DFT results

We ran MPB, on r2SCAN with the gap of HSE06 on Sr$_{3}$BaO$_{4}$ (#221) and found that its shortest wavelength at which a waveguide's dispersion is anomalous is 685 nm. We ran MPB, on r2SCAN with the gap of HSE06 on zinc-blende BeSe (F-43m) and found that its shortest wavelength at which a waveguide's dispersion is anomalous is 569 nm.